Simulation summary

According to SevenNet-0 (machine-learned potential), Ir3CuAl4 (P4/mmm, tetragonal) has a volume of the conventional unit cell of 108.8 Å³ and a number of atoms in the cell of 8.
At the PET-MAD-S 1.6 (machine-learned potential) level, TaNbRu6 (P4/mmm, tetragonal) shows a volume of the conventional unit cell of 116.4 Å³ and a number of formula units Z of 1.
According to PBEsol+D3, Tl2AlGaSe4 (I-42m, tetragonal) has a volume of the conventional unit cell of 401.5 Å³ and a number of formula units Z of 2.
According to PET-MAD-S 1.6 (machine-learned potential), AgTiS2 (P-3m1, trigonal) has a volume of the conventional unit cell of 69.92 Å³ and a number of formula units Z of 1.
At the r2SCAN level, HgCd2I6 (I-42m, tetragonal) shows a volume of the conventional unit cell (36 atoms) of 2042 Å³.
At the r2SCAN+rVV10 level, NbWS5 (Pm, monoclinic) shows a volume of the conventional unit cell (70 atoms) of 1338 Å³ and a volume per atom of 19.11 Å³.
At the r2SCAN level, Sc2NiAg (P4/mmm) shows a volume of the conventional unit cell (4 atoms) of 71.24 Å³ and a volume per atom of 17.81 Å³.
According to PET-OMat-S+D3(BJ) (machine-learned potential), Ag2GaAlO4 (I-4) has a volume of the conventional unit cell (16 atoms) of 211.6 Å³.
According to optB86b-vdW, Co2RhZn2 (I4/mmm) has a volume of the conventional unit cell of 123.4 Å³ and a number of formula units Z of 2.
According to MACE-MPA-0 (machine-learned potential), Si2CGe (R3m, rhombohedral) (remark: doubtful: it relaxed to a cell whose proportions differ from the given one's by over 8%) has a volume of the conventional unit cell (hexagonal axes, 12 atoms) of 178.1 Å³.
At the r2SCAN level, Ra2InNbO6 (Fm-3m, cubic) shows a volume of the conventional unit cell of 592.4 Å³ and a number of atoms in the cell of 40.
According to LDA, bcc tungsten has a volume of the conventional unit cell (2 atoms) of 30.87 Å³.